DFT results

Calculations on LiInS2 [R-3m] with MACE-MPA-0+D3(BJ) (machine-learned potential) yield a unit cell volume (hexagonal axes, 12 atoms) of 217.2 Å³ and a volume per atom of 18.10 Å³.